First-principles data

compound & space group & method & remark & result \\
\hline
monoclinic LiZnI$_{5}$ & Cm, monoclinic & r²SCAN & - & total spin moment 0.00 μB per formula unit \\
cubic Mo$_{3}$Co & Pm$\bar{3}$n, cubic & r²SCAN & - & total magnetic moment per formula unit 2.14 μB \\
orthorhombic AcAl$_{2}$N$_{3}$ & Cmc2$_{1}$, orthorhombic & r²SCAN & - & magnetic moment 0.00 μB per formula unit \\
spinel FeCr2S4 & Fd-3m & GGA-PBE & - & magnetic moment 2.00 μB/formula unit \\
triclinic BaAu$_{2}$NbS$_{4}$ & P1, triclinic & r²SCAN & - & magnetic moment per formula unit 0.00 μB \\
monoclinic Ba$_{4}$Ga$_{2}$HfTeO$_{12}$ & C2/m, monoclinic & r²SCAN & - & total spin moment 0.00 μB per formula unit \\
rhombohedral SrNiV$_{3}$O$_{8}$ & R$\bar{3}$m, rhombohedral & PBE+U & another spin order may be lower & net moment per formula unit 5.00 μB \\
monoclinic ThOF$_{2}$ & C2/m, monoclinic & r²SCAN & - & net moment m per formula unit 0.00 μ_B \\
tetragonal Ra$_{2}$Cu$_{3}$O$_{4}$Cl$_{2}$ & I4/mmm, tetragonal & r²SCAN & - & total spin moment per formula unit 0.91 μB \\
tetragonal YCrPd$_{6}$ & P4/mmm, tetragonal & HSE & not the ground state & magnetic moment 3.52 μB per formula unit \\
monoclinic Sc$_{2}$Pd$_{5}$Bi$_{3}$ & Pc, monoclinic & r2SCAN+rVV10 & - & magnetic moment 0.00 μB/formula unit \\
rhombohedral PbF$_{3}$ & R$\bar{3}$, rhombohedral & r²SCAN & - & total spin moment per formula unit 0.00 μB \\
TaCoNi2Al4 & P4/mmm & GGA-PBEsol & another spin order may be lower & total magnetic moment per formula unit 0.82 μB \\
monoclinic Mg$_{4}$Al$_{3}$Cr$_{4}$AsS$_{16}$ & P2/m, monoclinic & r²SCAN & - & total spin moment 0.00 μB per formula unit \\
CaLa12Co6 & Im-3 & r²SCAN & - & total spin moment 0.58 μB/formula unit \\
orthorhombic SrAu$_{2}$SnSe$_{4}$ & I222, orthorhombic & rev-vdW-DF2 & - & net magnetic moment 0.00 μB/formula unit \\
tetragonal Na$_{3}$BN$_{2}$ & I4/mmm, tetragonal & r²SCAN & - & magnetic moment 0.00 μB/formula unit \\
tetragonal LaRh$_{2}$B$_{2}$C & I4/mmm, tetragonal & r²SCAN & - & net moment 0.00 μB/formula unit \\
Ba2SrCa & Pmmm & r²SCAN & - & net magnetic moment 0.2 μB per formula unit \\
D019 MgCd3 & P63/mmc & MS2 & - & total spin moment 0.00 μB per formula unit \\
hexagonal CsSnSb & P6$_{3}$mc, hexagonal & HSEsol & - & net magnetic moment 0.00 μB/formula unit \\
orthorhombic K$_{2}$Pt$_{8}$Ge & Amm2, orthorhombic & GGA-PBEsol & - & magnetic moment 0.00 μB/formula unit \\
tetragonal Rb$_{4}$PuO$_{5}$ & I4, tetragonal & r2SCAN+U & - & total spin moment 0.00 μB per formula unit \\
Ba3O2(O2) & P4/nmm & r²SCAN & - & total spin moment per formula unit 0.00 μB \\